{"formula": "Cu2In", "sg": "Cmcm", "case": "under biaxial strain of +1.5% in the (001) plane, other dimensions fixed", "xc": "CHGNet 0.3.0 (machine-learned potential)", "wavenumber of the lowest-lying optical phonon at the Brillouin zone centre (negative if imaginary) [cm⁻¹]": 46.19}
{"formula": "Te4AsP3Se2", "sg": "Cm", "xc": "PET-OMat-S+D3(BJ) (machine-learned potential)", "wavenumber of the lowest-lying optical phonon at the Brillouin zone centre (negative if imaginary) [cm⁻¹]": 51.59}
{"formula": "ordered Ge0.4Si0.6", "sg": "R-3m", "xc": "DFT-PBEsol", "wavenumber of the lowest-lying optical phonon at the Brillouin zone centre (negative if imaginary) [cm⁻¹]": 58.19, "mean κ_lat (T = 300 K) [W/m-K]": 60.86, "lattice thermal conductivity perpendicular to the c axis at 300 K [W/m-K]": 68.87, "orientation-averaged phonon thermal conductivity at 300 K for isotopically pure material [W/m-K]": 71.34}
{"formula": "GaAl3P2Sb2", "sg": "R3m", "case": "+2.4% shear strain between [11-20] and [1-100]", "xc": "DFT-PBEsol", "wavenumber of the lowest-lying optical phonon at the Brillouin zone centre (negative if imaginary) [cm⁻¹]": 40.30}